DFT results

| Crystal | Symmetry | Case | Theory | Result |
|---|---|---|---|---|
| Bi2 K1 Li2 Rb3 | No. 156 | - | r2SCAN+SOC | valence spin splitting 0.00 meV; conduction spin splitting 0.00 meV |
| F6 Na1 Os1 Tl1 | No. 149 | - | r2SCAN | other spins edge below the valence band top 0.61 eV; other spins edge above the conduction band bottom 1.81 eV |
| As1 Ba1 K1 O4 | No. 62 | - | r2SCAN | elastic constant (C11) 85.1 GPa; elastic constant (C12) 33.2 GPa; elastic constant (C13) 38.5 GPa; elastic constant (C22) 85.6 GPa; elastic constant (C23) 34.8 GPa; elastic constant (C33) 95.3 GPa |
| Al4 O1 Si6 Sr10 (001) | No. 71 | terminated by 2 Sr, with Sr beneath | r2SCAN | tensile surface stress averaged over directions 1.0 N/m |
| Mo1 O3 Y1 | No. 62 | u: 3.5, double counting: following, bands: r2scan, kelvin: 600 | r2SCAN+DMFT at 600 K with U = 3.5 eV, paramagnetic | paramagnet's gap by DMFT 1.3 eV; paramagnet's largest lasting local moment along one axis by DMFT 2.65 μB; largest instantaneous local moment along one axis by DMFT 2.84 μB |
| SrCu2F6 | C2/m | - | r2SCAN | nearest neighbours (Cu–F) 1.89 Å; nearest neighbours (Sr–F) 2.42 Å |
| Nb1 Pt4 Rh4 | No. 139 | - | r2SCAN | elastic constant (C11) 472 GPa; elastic constant (C12) 141 GPa; elastic constant (C13) 212 GPa; elastic constant (C33) 402 GPa; elastic constant (C44) 164 GPa; elastic constant (C66) 101 GPa |
| C6 Hf5 Ti1 | No. 12 | - | r2SCAN | interband ε2 (3 eV) 11; interband ε2 (5 eV) 8.4 |